DFT results

tetragonal TlInTe2 in I4/mcm by AMSET without the carriers' screening of phonons (r2SCAN's bands fitted to HSE06's, with spin-orbit coupling) → mobility of holes at 300 K by AMSET 33 cm²/(V s), peak power factor with holes at 300 K by AMSET 2.7 μW/(cm K²), Seebeck coefficient with 10¹⁹ holes per cm³ at 300 K by AMSET 215 μV/K, peak figure of merit with holes at 300 K for an assumed lattice 0.08, mobility of holes at 300 K by AMSET along the second-best axis 45 cm²/(V s), rate at which polar phonons scatter holes in the pure crystal at 300 K 130.1 per ps; vs experimental value: hole mobility 600 cm²/(V s)